{"formula": "CsCl-type YMg", "xc": "r2SCAN meta-GGA", "colour CIELAB (L*)": 78, "colour CIELAB (a*)": 5, "colour CIELAB (b*)": -5, "colour CIELAB (C*)": 7}
{"formula": "hexagonal Zr4AuAlN2", "sg": "P-6m2, no. 187", "xc": "r2SCAN meta-GGA", "reflectance (450 nm) [%]": 51, "reflectance (550 nm) [%]": 53, "reflectance (633 nm) [%]": 52, "reflectance (650 nm) [%]": 52}
{"formula": "orthorhombic Sr3Ga8Al3", "sg": "Immm, no. 71", "xc": "r2SCAN meta-GGA", "mean Bader basin volume (Sr) [Å³]": 18.4, "mean Bader basin volume (Ga) [Å³]": 22.7, "mean Bader basin volume (Al) [Å³]": 18.3}
{"formula": "orthorhombic AgPdTe2", "sg": "Pmma, no. 51", "xc": "r2SCAN meta-GGA", "elastic constant (C44) [GPa]": 19.0, "elastic constant (C55) [GPa]": 9.8, "elastic constant (C66) [GPa]": 15.5}
{"formula": "tetragonal YNiB4", "sg": "I4/mmm, no. 139", "xc": "r2SCAN meta-GGA", "colour CIELAB (L*)": 74, "colour CIELAB (a*)": 1, "colour CIELAB (b*)": 6, "colour CIELAB (C*)": 6}
{"formula": "ZrRuPt2", "sg": "P4/mmm", "xc": "r2SCAN meta-GGA", "unscreened plasma energy of free electrons [eV]": 5.10, "least unscreened plasma energy over polarisations [eV]": 4.76, "lowest plasmon [eV]": 13.15, "sunlight absorbed by an opaque piece [%]": 41, "daylight through a 10 nm film [%]": 15, "width of hyperbolic range [eV]": 0.00}
{"formula": "monoclinic Ga(SO4)F", "sg": "C2/c, no. 15", "case": "at T = 600 K", "xc": "r2SCAN meta-GGA", "median free path (heat carriers) [nm]": 6.9, "median speed (heat carriers) [km/s]": 3.2, "median lifetime (heat carriers) [ps]": 2.0}
{"formula": "Th(BH4)3", "sg": "Fm-3c", "xc": "r2SCAN meta-GGA", "states at the Fermi level [per eV per atom]": 0.25}
{"formula": "monoclinic MnRhTiSe4", "sg": "Cm, no. 8", "xc": "r2SCAN meta-GGA", "elastic constant (C44) [GPa]": 38.4, "elastic constant (C55) [GPa]": 29.6, "elastic constant (C66) [GPa]": 22.5, "elastic constant (C15) [GPa]": -2.5, "elastic constant (C25) [GPa]": -1.4, "elastic constant (C35) [GPa]": -1.1}
{"formula": "hexagonal Zr2Mn3Ge", "sg": "P63/mmc, no. 194", "xc": "r2SCAN meta-GGA", "calculated band gap [eV]": 0.00}
{"formula": "Zn (0001) in contact with Co-terminated CoSi (111)", "xc": "r2SCAN+rVV10", "work of separation [J/m²]": 2.02, "work of adhesion (at most twice the metal's surface energy) [J/m²]": 1.15, "contact angle [degrees]": 0, "spacing [Å]": 1.46}
{"formula": "tetragonal Mn4Pd4Pt5", "sg": "I4/m, no. 87", "xc": "r2SCAN meta-GGA", "states at the Fermi level per eV per atom of its element (Mn 3d)": 0.19, "states at the Fermi level per eV per atom of its element (Pd 4d)": 0.49, "states at the Fermi level per eV per atom of its element (Pt 5d)": 0.60}
{"formula": "monoclinic Li5InO4", "sg": "P2/m, no. 10", "xc": "r2SCAN meta-GGA", "volume [Å³/atom]": 9.1}
{"formula": "amorphous IGZO (In:Zn:Ga = 79:14:7)", "xc": "r2SCAN meta-GGA", "remark": "a learned potential made the glass", "static dielectric constant": 14.962}
{"formula": "cubic LaYPdAu", "sg": "F-43m, no. 216", "xc": "r2SCAN meta-GGA", "states at the Fermi level [per eV per atom]": 0.74}
{"formula": "Cs2KPuI6", "sg": "Fm-3m", "xc": "r2SCAN+rVV10", "magnetic moment [μB/atom]": 0.00}
{"formula": "orthorhombic Rh2Pt3Cu3", "sg": "Immm, no. 71", "xc": "r2SCAN meta-GGA", "magnetic moment [μB/atom]": 0.00}
{"formula": "Sc3Fe2Si3", "sg": "Cmcm", "xc": "r2SCAN meta-GGA", "formation energy [eV/atom]": -0.68}
{"formula": "monoclinic Ba3PtGe3", "sg": "C2/m, no. 12", "xc": "r2SCAN meta-GGA", "volume [Å³/atom]": 29.6}
{"formula": "triclinic VNiC", "sg": "P-1, no. 2", "xc": "r2SCAN meta-GGA", "remark": "the magnetic order is undecided", "magnetic moment [μB/atom]": 0.14}
{"formula": "cubic CaPd3", "sg": "Pm-3m, no. 221", "xc": "r2SCAN meta-GGA", "volume [Å³/atom]": 17.1}
{"formula": "orthorhombic C6H4BrN3", "sg": "Fdd2, no. 43", "xc": "r2SCAN+D3(BJ)", "volume [Å³/atom]": 12.0}
{"formula": "monoclinic SrPdGa", "sg": "P21/c, no. 14", "xc": "r2SCAN meta-GGA", "field gradient Vzz (Sr) [×10²¹ V/m²]": -2.32, "field gradient's asymmetry (Sr)": 0.87, "quadrupole coupling size (Sr) [MHz]": 17.1, "highest NQR line (Sr) [MHz]": 2.67, "field gradient Vzz (Pd) [×10²¹ V/m²]": 7.32, "field gradient's asymmetry (Pd)": 0.84}
{"formula": "orthorhombic ScInSe3", "sg": "Cmc21, no. 36", "xc": "r2SCAN+rVV10", "electrons per atom (filled shells, Sc 3d)": 1.6, "electrons per atom (filled shells, In 5s)": 1.0, "band centre from the valence band top (filled shells, In 5s) [eV]": -5.90, "electrons per atom (filled shells, In 5p)": 1.6, "electrons per atom (filled shells, Se 4p)": 4.6, "band centre from the valence band top (filled shells, Se 4p) [eV]": -2.14}